## anatase TiO$_2$, defect pair of aluminum incorporated on the titanium sublattice and nitrogen incorporated on the oxygen sublattice (AlTi–NO)
r2SCAN meta-GGA results
lowest total energy found for defects 3.87 Å apart minus that of the nearest pair in the -2 charge state: -0.31 eV
lowest total energy found for defects 4.24 Å apart minus that of the nearest pair in the -2 charge state: -0.31 eV
lowest total energy found for defects 4.27 Å apart minus that of the nearest pair in the -2 charge state: -0.30 eV